Computed values

AgAsS in Pnma, gap: own, wavelength: 248, period: 100, width: 30, height: 150 by r2SCAN, with independent particles => film n at 248 nm 1.85, imaginary part of the film's refractive index at 248 nm 1.59